compound & symmetry & case & functional & Sommerfeld coefficient γ [mJ/(mol K²)] \\
\hline
Sc$_2$NbB$_6$ & No. 191 & [11$\bar{2}$0], [1$\bar{1}$00] shear strain component = +5.4% & PBEsol+DMFT & 4.221 \\
MgVN$_2$(11$\bar{2}$0) surface & No. 166 & 7.2-Å-thick slab & PBEsol+DMFT & 9.900 \\
CdI2-type TiTe$_2$ & - & - & PBEsol+DMFT & 3.783 \\
Fe2CrCSn & P4/mmm & +1% biaxial strain in the (001) plane & PBEsol+DMFT & 67.75 \\
Mo$_3$NP & No. 63 & - & PBEsol+DMFT & 10.305 \\
Os$_2$CoGe & No. 216 & - & PBEsol+DMFT & 53.76 \\
Mo$_4$AuGeC$_2$ & No. 187 & - & PBEsol+DMFT & 10.936 \\
Mn$_3$Si(1 0 0) surface & No. 59 & 4.1-Å-thick slab & PBEsol+DMFT & 55.12 \\